TaSbO₅ in I4mm, #107 by r2SCAN+rVV10 → volume of the unit cell (Z = 2) 256.7 Å³
Sc4Ni3Ir in Im-3m by r2SCAN → cell volume (16 atoms) 254.4 Å³
Zr₇SnMo₈O₃₂ in I4̄, #82 by r2SCAN+U → conventional cell volume (96 atoms) 1014 Å³
Sc4W2Ga3C3 in C2/c by r2SCAN → unit-cell volume (48 atoms) 727.7 Å³
Sc₆Ru₅Ag in P3̄m1, #164 by r2SCAN → volume of the unit cell 201.0 Å³, number of formula units Z 1
GeSi7C8 in P3m1 by r2SCAN → volume of the unit cell 168.4 Å³, number of formula units Z 1
Zr₆FeBi₂ in P6̄2m, #189 by r2SCAN → unit cell volume (Z = 1) 200.9 Å³, volume per atom 22.32 Å³
Sn2Pb2Se3Te in Pmmm by PET-OMat-S (machine-learned potential) → cell volume 242.2 Å³, number of formula units Z 1, volume per atom 30.28 Å³